When LiBO$_{2}$ (lithium metaborate) (space group Pca2$_{1}$) is calculated with r²SCAN, the unit cell volume (Z = 8) is 228.8 Å³.
We ran PBEsol on YHf$_{2}$Al$_{6}$ (space group P6/mmm) and found that its unit cell volume is 163.5 Å³ and its number of atoms in the cell is 9.
When CuAuCdSiTe$_{4}$ (space group I-4) is calculated with N12, the unit cell volume is 462.5 Å³, the number of formula units Z is 2 and the volume per atom is 28.90 Å³.
We ran r2SCAN+rVV10 on Mg$_{5}$Te$_{4}$Se (space group I-4) and found that its unit cell volume (20 atoms) is 635.2 Å³.
We ran RPBE on SnGe$_{2}$O$_{6}$ (space group C222) and found that its unit cell volume is 344.3 Å³, its number of formula units Z is 2 and its volume per atom is 19.13 Å³.
When Sr$_{2}$GeSiP$_{4}$ (space group I-4) is calculated with HSEsol, the unit cell volume is 366.4 Å³ and the number of formula units Z is 2.
We ran r2SCAN+rVV10 on LiScTe$_{2}$ (space group R-3m) and found that its unit cell volume (hexagonal axes) is 309.1 Å³ and its number of atoms in the cell is 12.
When TiVSi (space group P4/nmm) is calculated with LAK, the unit cell volume (Z = 2) is 88.68 Å³.
We ran optB88-vdW on In2TeSe (space group R3m) and found that its unit cell volume (hexagonal axes) is 402.8 Å³, its number of formula units Z is 3 and its volume per atom is 33.57 Å³.
When Pr$_{6}$Ni$_{2}$N (space group C2/m) is calculated with r²SCAN, the unit cell volume is 475.4 Å³ and the number of atoms in the cell is 18.
When Rb$_{2}$CaSn (space group Cmcm) is calculated with optB88-vdW, the unit cell volume is 778.7 Å³, the number of formula units Z is 4 and the volume per atom is 48.67 Å³.
We ran r²SCAN on AgF$_{2}$ (silver(II) fluoride) (space group I-4m2) and found that its unit cell volume (12 atoms) is 200.5 Å³ and its volume per atom is 16.71 Å³.
When Ti3VS6 (space group R-3) is calculated with r²SCAN, the unit cell volume (hexagonal axes) is 533.7 Å³ and the number of formula units Z is 3.
When GeSi3 (space group Fmm2) is calculated with PBEsol, the unit cell volume (16 atoms) is 348.7 Å³ and the volume per atom is 21.80 Å³.
We ran r²SCAN on Sc$_{3}$CoAg$_{2}$ (space group Cmmm) and found that its unit cell volume is 437.5 Å³ and its number of formula units Z is 4.
We ran r²SCAN on Au$_{2}$Al$_{2}$SeTe$_{3}$ (space group C2) and found that its unit cell volume is 457.2 Å³ and its number of formula units Z is 2.